Q: What does rVV10 give for Ti3S2Te4 [P3m1]?
A: The unit cell volume is 228.2 Å³ and the number of atoms in the cell is 9.